| Crystal | Method | Remark | Calculated insulator gap [eV] |
|---|---|---|---|
| gallium nitride covered by amorphous thulium oxide | dielectric-dependent PBE0 | a learned potential made the glass; 4f levels left out | 5.659 |
| gallium nitride covered by amorphous Al0.8Hf0.2O0.97N0.42 | dielectric-dependent PBE0 | a learned potential made the glass | 5.131 |
| 4H-SiC covered by amorphous B0.5Be0.5O0.91N0.23 | dielectric-dependent PBE0 | a learned potential made the glass | 7.627 |
| 4H-SiC covered by amorphous TixZr1−xO2 (x = 0.6) | dielectric-dependent PBE0 | a learned potential made the glass | 4.970 |